First-principles data

Q: What does r2SCAN+rVV10 give for Rb2UNpSe6 in Fm-3m?
A: The per-atom electron population of the occupied Np(5f) states is 4.0, the occupied Np 5f band center relative to the valence band maximum is -1.35 eV, the per-atom electron population of the occupied Se(4p) states is 4.4 and the occupied Se 4p band center relative to the valence band maximum is -2.24 eV.

Task: estimate the DFT-r2SCAN result for a vacancy–gallium defect pair (VO–GaTi) in rutile (titanium dioxide) (remark: sensitive to the host's soft mode).
Answer: ΔE relative to the closest pair (lowest found, q = +1, d = 3.49 Å) 0.28 eV, ΔE relative to the closest pair (lowest found, q = +1, d = 3.56 Å) 0.26 eV, ΔE relative to the closest pair (lowest found, q = +1, d = 4.08 Å) 0.37 eV, ΔE relative to the closest pair (lowest found, q = +1, d = 4.52 Å) 0.23 eV and ΔE relative to the closest pair (lowest found, q = +1, d = 4.57 Å) 0.29 eV

Task: estimate the DFT-r2SCAN result for Mg4VO5 in I4/m.
Answer: G 128 GPa and modulus of elasticity 308 GPa

Task: estimate the DFT-r2SCAN result for MgRhPtIn in F-43m.
Answer: real relative permittivity (n² − k²) at 633 nm -3.8 and ε2 at 633 nm 13

Task: estimate the DFT-PBEsol result for La3As2Se in Immm.
Answer: incompressibility 74 GPa

Task: estimate the HSE06 with spin–orbit coupling result for electrons as charge carriers in potassium difluorophosphate (KPO2F2) in Pnma.
Answer: peak τ-scaled power factor σS²/τ at 300 K 3.1 ×10¹⁰ W/(m K² s), peak τ-scaled power factor σS²/τ at 600 K 8.7 ×10¹⁰ W/(m K² s) and peak τ-scaled power factor σS²/τ at 900 K 16 ×10¹⁰ W/(m K² s)

Task: estimate the DFT-PBEsol result for Mg4IrCu in I422 (at 2.5 GPa).
Answer: density of states N(E) averaged over approximately EF ± 0.2 eV 0.223 states/eV per atom

Task: estimate the DFT-r2SCAN result for Y5Rh2Pt2 in Cmce.
Answer: (ρλ)_max (worst transport axis) 32.8 ×10⁻¹⁶ Ω m²

Q: What does r2SCAN with spin–orbit coupling give for electrons as charge carriers in Hf2ON2 in I4/mmm?
A: The Seebeck coefficient α for a doping density of 1e+18/cm³ at 600 K is -563 uV/K, the Seebeck coefficient α for a doping density of 1e+19/cm³ at 600 K is -365 uV/K, the Seebeck coefficient α for a doping density of 1e+20/cm³ at 600 K is -170 uV/K and the Seebeck coefficient α for a doping density of 1e+21/cm³ at 600 K is -29 uV/K.

Task: estimate the PET-OMAD-S (machine-learned potential) result for Al3PAs2 in P3m1.
Answer: lowest q = 0 optical phonon frequency ν_opt (minus sign if imaginary) 59.95 cm-1, Tr(κL)/3 at 300 K 43.27 W/m·K, basal-plane (⊥ c) lattice thermal conductivity at T = 300 K 48.05 W/m·K, c-axis lattice thermal conductivity at 300 K 33.71 W/m·K and mean κ_lat of the monoisotopic crystal at T = 300 K 43.27 W/m·K

Q: What does DFT-r2SCAN give for dilute-limit Cr incorporation in TmMn12 in I-4m2 (remark: it replaces Mn; 4f moments left out)?
A: The dissolution energy at saturation is 0.09 eV, the volume difference relative to the pure host is 0.5 Å³ per solute atom and the impurity moment μ_imp is 3.1 μB.

Q: What does r2SCAN+rVV10 give for YInSe3 in R3m?
A: The E_above_hull is 29 meV atom⁻¹, the atomization energy per atom is 4.42 eV atom⁻¹ and the calculated density is 5.06 g/cm3.

Q: What does DFT-r2SCAN give for silicon hexaboride (SiB6) in R-3m?
A: The (ρλ)_max (worst transport axis) is 86.7 ×10⁻¹⁶ Ω m² and the current spin polarisation P is -24 %.

Task: estimate the r2SCAN+D3(BJ) result for C2H4As4 in Cc.
Answer: volume per atom 15.7 Å3/atom

Task: estimate the DFT-r2SCAN result for ordered CuIn0.5Al0.5Se2 in I-4.
Answer: stiffness coefficient c16 -0.5 GPa

Q: What does r2SCAN+rVV10 shifted to the HSE06 gap give for C14H11LiO4 in P-1?
A: The long-wavelength refractive index is 1.76, the high-frequency dielectric constant is 3.09, the n(589 nm) is 1.81, the birefringence in the long-wavelength limit is 0.433, the 589 nm birefringence is 0.490 and the Abbe number is 21.

Task: estimate the DFT-PBEsol result for a neutral missing iron atom (VFe) (site 2 of 4) in MnFe15 in Pm-3m (32-atom simulation cell, Fe-rich chemical potentials).
Answer: formation energy 2.45 eV

Q: What does r2SCAN+rVV10 give for LiTl2AgS4 in I-4?
A: The hole effective mass in the ab plane is 0.94 m₀ and the hole effective mass along [001] is 1.1 m₀.

Q: What does DFT-r2SCAN give for C49-TiSi2 on GaN(10-10)?
A: The interfacial energy γ is 1.42 J m-2.

Task: estimate the DFT-r2SCAN result for NdNiGa2 in Cmmm.
Answer: (ρλ)_max (worst transport axis) 45.6 ×10⁻¹⁶ Ω m²

Task: estimate the r2SCAN with HSE06 band edges result for a missing tungsten atom (VW) in La3CoWO6S3 in P63/m (in the growth regime where the defect forms most readily).
Answer: E_form at the VBM (q = -2) 10.81 eV, E_form at the VBM (q = -5) 11.62 eV and E_form at the VBM (q = -6) 12.79 eV

Q: What does r2SCAN with HSE06 band edges give for a missing fluorine atom (VF) in SrCuSF in P4/nmm?
A: The ZPL energy for hole capture by the 0 charge state is 2.03 eV, the lattice reorganization energy λ (h⁺ capture, initial q = 0) is 0.78 eV, the mean phonon energy Eph for capture of a hole by the 0 charge state is 24 meV, the lower-bound estimate of the Huang–Rhys parameter S for hole trapping in charge state 0 is 32.2, the classical hole capture barrier from the configuration coordinate diagram (initial charge 0) is 0.51 eV and the vertical emission energy for radiative hole capture by the 0 state is 1.25 eV.

Task: estimate the HSE06 with spin–orbit coupling result for mobile holes (h⁺) in tetraindium tritelluride (In4Te3) in Pnnm.
Answer: maximum power factor per unit relaxation time (PF/τ) for Seebeck magnitudes ≥ 100 μV/K at 300 K 2.6 ×10¹⁰ W/(m K² s)

Q: What does r2SCAN with HSE06 band edges give for a phosphorus-for-silicon substitution (PSi) in olivine-type Mg2SiS4 in Pnma (in the growth regime where the defect forms most readily)?
A: The defect formation enthalpy with the Fermi energy at midgap is 0.78 eV.